Compound, Symmetry, Theory, Onset of direct absorption at 1 per μm [eV], Calculated onset above band gap [eV], Onset of direct absorption at 10 per μm [eV], Direct absorption at 589 nm [per μm], Efficiency of an ideal solar cell 0.5 μm thick by direct absorption [%]
Mg(CH₂N₅)₂·4H₂O, "P1̄, triclinic", r²SCAN+rVV10 shifted to the HSE06 gap, 5.52, 0.18, 5.69, 0.00, 0.0
Bi7 O24 Sc1 Ti6, "P1, triclinic", r²SCAN shifted to the HSE06 gap + SOC, 3.98, 0.49, 4.31, 0.00, 0.1
Cs2Li2USe4, C2/m, r²SCAN+rVV10 shifted to the HSE06 gap, 2.84, 0.13, 3.72, 0.00, 3.7
C₁₈H₂₀CuN₆O₈, "P1̄, triclinic", r²SCAN+rVV10 shifted to the HSE06 gap, 5.01, 1.22, 5.76, 0.00, 0.0
Ac1 B2 K3 O6, "P3̄m1, trigonal", r²SCAN shifted to the HSE06 gap, 5.77, 1.38, 7.02, 0.00, 0.0
F3 I1 Sn2, "Cmcm, orthorhombic", r²SCAN shifted to the HSE06 gap, 3.54, 0.29, 3.92, 0.00, 1.0
Cs3 H8 Na1 Zn2, "P3̄m1, trigonal", r²SCAN shifted to the HSE06 gap, 5.04, 0.24, 5.41, 0.00, 0.0
RbBiVI6, P312, r²SCAN+U+rVV10 shifted to the HSE06 gap, 3.12, 0.09, 3.48, 0.00, 3.3